Simulation summary

At the HSE06 hybrid DFT level, Mg7MnO8 (P4/mmm) shows a computed band-gap energy of 2.32 eV.

At the r2SCAN meta-GGA level, the (110) surface of BeCN2 (I-42d) (ending in N over BeC, from the bulk band edges) shows a surface IP of 7.08 eV.

At the r2SCAN+rVV10 level, VO(PO$_{4}$) (vanadyl phosphate) (P4/n) shows an average V vibrational frequency ω$_{av}$ of 367 cm⁻¹, an average P vibrational frequency ω$_{av}$ of 618 cm⁻¹ and an average O vibrational frequency ω$_{av}$ of 513 cm⁻¹.

According to r2SCAN meta-GGA, the BaLa$_{2}$Sc$_{2}$Ru$_{2}$As$_{2}$O$_{5}$(001) surface (I4/mmm) has a surface energy γ of 1.01 J m⁻².

At the optB86b-vdW level, Tm2CdS4 (Fd-3m) shows a formation energy of -1.75 eV per atom.

At the PET-OMAD-S (machine-learned potential) level, Cu$_{2}$IrMg (P4/mmm) shows a lowest optical-branch frequency at the BZ center (negative for an imaginary mode) of 148.6 cm⁻¹.

According to r2SCAN+U, BiCu2O2(PO4) (Pnma) has an E$_{hull}$ of 12 meV atom⁻¹, a density of 6.44 g/cm^3 and an E$_{form}$ (SOC) of -1.579 eV per atom.

According to r2SCAN meta-GGA, YAl$_{2}$Ge (P4/mmm) has a principal component of the electric field gradient at the germanium site of 14.1 ×10²¹ V/m², an asymmetry parameter of the electric field gradient at Ge of 0.00, a magnitude of e²qQ/h at the Ge site of 66.7 MHz and a highest Ge NQR frequency of 11.1 MHz.

At the r2SCAN meta-GGA level, the MoCoSi(012) surface (Pnma) shows an electron work function of 4.47 eV.

At the DFT (PBEsol) level, LiIr (P-6m2) shows a density of 12.59 g/cm^3, a ΔE vs. competing phases of 9 meV atom⁻¹ and a DOS at E$_{F}$ of 0.55 per eV per atom.

According to r2SCAN meta-GGA, Li2ScPuSe4 (P2/m) has a mean Bader effective charge Q$_{B}$ of Li of 0.91 e, a mean Bader effective charge Q$_{B}$ of Sc of 1.82 e, a mean Bader effective charge Q$_{B}$ of Pu of 1.71 e and a mean Bader effective charge Q$_{B}$ of Se of -1.34 e.

At the DFT (PBEsol) level, La$_{2}$WO$_{6}$ (Pmn2$_{1}$) ((001) in-plane biaxial strain of -0.75%) shows a lowest optical-branch frequency at the BZ center (negative for an imaginary mode) of 41.38 cm⁻¹, a mean high-frequency relative permittivity of 4.728 and a directionally averaged long-wavelength refractive index of 2.174.

At the r2SCAN meta-GGA level, Fe$_{3}$Pd$_{4}$Cu (P4/mmm) shows a Fermi-level density of states of 0.59 per eV per atom.

At the r2SCAN meta-GGA level, BaSn$_{2}$O$_{3}$ (Imma) shows a cell length a of 6.205 Å, a lattice constant b of 8.112 Å, a lattice constant c of 10.25 Å, a density of 5.442 g/cm^3, a mean nearest-neighbour (NN) spacing of 2.186 Å and a shortest interatomic distance d$_{min}$ of 2.070 Å.

At the r2SCAN meta-GGA level, SrMg$_{3}$GeN$_{4}$ (I4$_{1}$/a) shows a first-order pressure coefficient of the electronic gap of 51.8 meV/GPa, a computed band gap volume deformation potential of -6.26 eV, a computed volume deformation potential of the minimum direct band gap of -5.74 eV and a bulk modulus of elasticity of 121 GPa.

According to DFT (PBEsol), Na$_{2}$CuPS$_{4}$ (I-4) has a computed band-gap energy of 2.11 eV.

At the r2SCAN meta-GGA level, Y3CuAl5 (P-62m) shows a compression modulus of 83 GPa.

According to r2SCAN meta-GGA, Dy$_{2}$AuAl$_{6}$Si$_{4}$ (R-3m) has a CIE 1976 lightness of 76, an a* (CIELAB colour) of 2, a b* coordinate in CIELAB colour space of 2 and a chroma (C*$_{ab}$) of 3.

At the r2SCAN+rVV10 level, SnBrCl (Pnma) shows a mean Bader effective charge Q$_{B}$ of Sn of 1.27 e, a mean Bader effective charge Q$_{B}$ of Br of -0.59 e and a mean Bader effective charge Q$_{B}$ of Cl of -0.68 e.

At the r2SCAN with HSE06 band edges level, hydrogen at an interstitial site ($\mathrm{H_{i}}$) in CsLiSO$_{4}$ (cesium lithium sulfate) (Pnma) (at the defect's most favorable μ limit) (remark: The perfect crystal gains by a distortion that a defect or a carrier set off in another calculation, so it is probably unstable at 0 K, and these numbers are for the undistorted form) shows a charge-state +1 formation energy (E$_{F}$ at the VB maximum) of -1.98 eV, a charge-state 0 formation energy (E$_{F}$ at the VB maximum) of 3.06 eV and a charge-state -1 formation energy (E$_{F}$ at the VB maximum) of 7.06 eV.

According to r2SCAN meta-GGA, As as a dilute alloying solute in Hf$_{3}$Si$_{2}$ (P4/mbm) (remark: it replaces Si) has a heat of solution ΔH$_{sol}$ at the solubility limit of 0.06 eV and a volume change ΔV of 1.3 Å³ per solute atom.

According to r2SCAN+rVV10, barium tellurium oxide glass (Ba/(Ba+Te) = 0.45) (remark: a learned potential made the glass) has a constant-volume specific heat (harmonic approximation, 500 K) of 0.372 J g⁻¹ K⁻¹ and a constant-volume specific heat (harmonic approximation, 600 K) of 0.381 J g⁻¹ K⁻¹.

At the r2SCAN+rVV10 level, the AcCuTe$_{2}$(11-1) surface (P2$_{1}$/c) shows a surface energy γ of 0.44 J m⁻².

According to r2SCANh, CsKTe (F-43m) has a computed lowest direct bandgap of 3.025 eV.